Calculated properties

At the r²SCAN+rVV10 level, a-HfTaBaOx (Hf:Ta:Ba = 61:31:8) (remark: a learned potential made the glass) shows a density of 8.64 g/cm³.

At the r²SCAN+rVV10 level, a-Si-Zr-O-N (cation ratio Si:Zr = 95:5, N/(N+O) = 0.23) (remark: a learned potential made the glass) shows a density of 2.69 g/cm³.

At the DFT (r2SCAN) level, tetragonal La2Pt3CuGe4 in P-4m2 shows a density of 10.5 g/cm³.

According to DFT (r2SCAN), PdIrGe in P63mc has a density of 13.46 g/cm³, a mean distance to the nearest neighbour of 2.504 Å, a lattice constant a of 4.139 Å, a lattice constant c of 6.174 Å and a mean distance from the Ir site to its 10 nearest neighbours of 2.695 Å.

At the DFT (r2SCAN) level, monoclinic TaV5C4 in C2/m shows a density of 7.43 g/cm³, an energy above competing phases of 111 meV/atom, a cohesive energy of 6.71 eV/atom and a states at Fermi level of 0.51 per eV per atom.

According to a learned potential, a-Ge–As–Te–Se (16 at.% Ge, 36 at.% As, 10.6 at.% Te and 37.4 at.% Se) has a density of 4.456 g/cm³, a number density of 32.869 atoms/nm³ and a mean coordination of 2.702.

At the DFT (r2SCAN) level, LiAl2TaN4 in Pmn21 shows a density of 5.40 g/cm³, an energy above competing phases of 89 meV/atom and a cohesive energy of 5.85 eV/atom.

According to DFT (r2SCAN), In2V2O7 in Fd-3m has a density of 6.19 g/cm³, an energy above competing phases of 87 meV/atom and a cohesive energy of 5.29 eV/atom.

According to r²SCAN+rVV10, a-Ge–Te–Se (13 at.% Ge, 36 at.% Te and 51 at.% Se) (remark: a learned potential made the glass) has a density of 4.81 g/cm³.

At the DFT (r2SCAN) level, Ba5Ru2O10 in P63/mmc shows a density of 6.31 g/cm³, an energy above competing phases of 9 meV/atom and a cohesive energy of 5.36 eV/atom.

According to r²SCAN+rVV10, amorphous Sb29Ge8Se53Te10 (remark: a learned potential made the glass) has a density of 5.06 g/cm³.

As measured, TiSe2 (P-3m1) has a density of 5.26 g/cm³ (hexagonal). According to optB88-vdW, 1T-TiSe2 has a density of 5.14 g/cm³, an energy above competing phases of -37 meV/atom and a states at Fermi level of 0.30 per eV per atom.

At the DFT (r2SCAN) level, Ga4AlAs2N3 in P1 shows a density of 5.545 g/cm³, a mean distance to the nearest neighbour of 2.050 Å, a lattice constant a of 4.933 Å, a lattice constant b of 5.970 Å, a lattice constant c of 6.058 Å and a mean distance from N to its 4 nearest neighbours of 1.996 Å.

According to DFT (r2SCAN), trigonal Ti2NbO6 in P-31m has a density of 4.93 g/cm³, an energy above competing phases of 52 meV/atom, a cohesive energy of 6.75 eV/atom and a states at Fermi level of 0.53 per eV per atom.

At the DFT (r2SCAN) level, orthorhombic CaCuSn in Imm2 shows a density of 5.56 g/cm³, an energy above competing phases of 4 meV/atom, a cohesive energy of 3.58 eV/atom and a states at Fermi level of 0.34 per eV per atom.

According to r²SCAN+U, a randomly mixed alloy of Zn(VxRh1−x)2O4 (x = 0.75) in I4_1/a has a density of 5.69 g/cm³ and a volume above Vegard's law of -0.1 %.

At the DFT (r2SCAN) level, monoclinic MnAu3Cd in P2_1/m shows a density of 14.33 g/cm³, a mean distance to the nearest neighbour of 2.815 Å, a lattice constant a of 4.953 Å, a lattice constant b of 4.837 Å, a lattice constant c of 7.743 Å and a β of the conventional cell of 108.6 °.

Experimentally, MoC (hexagonal) has a density of 9150 kg/m³. According to DFT (r2SCAN), hexagonal MoC in P6_3/mmc has a density of 7.480 g/cm³, a mean distance to the nearest neighbour of 2.065 Å, a lattice constant a of 3.577 Å, a lattice constant c of 4.326 Å and a shortest distance from Mo to another atom of 2.065 Å.

According to DFT-PBEsol, trigonal SrSiNbVO8 in P3 has a density of 3.872 g/cm³, a mean distance to the nearest neighbour of 1.803 Å, a lattice constant a of 5.430 Å, a lattice constant c of 6.510 Å and a mean distance from the Nb site to its 4 nearest neighbours of 1.823 Å.

In the lab, Ta (Im-3m) shows a density of 16.6 g/cm³ (cubic) and a cohesive energy of 186.9 kcal/mol, or 8.105 eV per atom (heat of atomization). At the DFT (r2SCAN) level, bcc Ta shows a density of 16.65 g/cm³, a cohesive energy of 7.96 eV/atom and a states at Fermi level of 1.226 per eV per atom.

At the DFT (r2SCAN) level, Mn–Co–Ni–B metallic glass (50 at.% Mn, 12 at.% Co, 11 at.% Ni and 27 at.% B) (remark: a learned potential made the glass) shows a density of 6.695 g/cm³, a mean coordination of 11.755, a mean bond length of 2.471 Å and a formation energy of -0.061 eV/atom.

At the DFT (r2SCAN) level, tetragonal Cs2CdSnO4 in I-4 shows a density of 5.50 g/cm³, an energy above competing phases of 49 meV/atom and a cohesive energy of 3.71 eV/atom.

At the DFT (r2SCAN) level, monoclinic TiIrO4 in Pc shows a density of 7.94 g/cm³, an energy above competing phases of 63 meV/atom and a cohesive energy of 5.94 eV/atom.

According to DFT (r2SCAN), tetragonal FeAl5 in I4/mcm has a density of 3.37 g/cm³, an energy above competing phases of 53 meV/atom, a cohesive energy of 3.87 eV/atom and a states at Fermi level of 0.32 per eV per atom.

According to r²SCAN+rVV10, Th5Bi3 in P63/mcm has a density of 11.7 g/cm³.

At the r²SCAN+rVV10 level, trigonal SrAs2O6 in P-31m shows a density of 4.99 g/cm³, an energy above competing phases of -97 meV/atom and a cohesive energy of 4.79 eV/atom.

Measurements on Cu2CdGeS4 (orthorhombic, Pmn21) find a density of 4.6 g/cm³ (calculated from X-ray cell). At the DFT (r2SCAN) level, stannite Cu2CdGeS4 shows a density of 4.62 g/cm³, an energy above competing phases of -5 meV/atom and a cohesive energy of 3.59 eV/atom.

At the optB86b-vdW level, Pd3S4 in R-3m shows a density of 6.14 g/cm³, an energy above competing phases of 138 meV/atom and a states at Fermi level of 0.37 per eV per atom.

According to r²SCAN+U, Co2P5O15 in P2/c has a density of 3.20 g/cm³.

At the DFT (r2SCAN) level, rhombohedral Ba3Sn3Bi4 in R3m shows a density of 5.96 g/cm³, an energy above competing phases of 191 meV/atom and a cohesive energy of 3.00 eV/atom.

According to DFT (r2SCAN), monoclinic Pd6S in P2_1/c has a density of 10.47 g/cm³, an energy above competing phases of 24 meV/atom, a cohesive energy of 4.07 eV/atom and a states at Fermi level of 0.49 per eV per atom.

At the r²SCAN+rVV10 level, monoclinic BiVSiO6 in P2_1/c shows a density of 5.40 g/cm³, an energy above competing phases of 51 meV/atom and a cohesive energy of 5.68 eV/atom.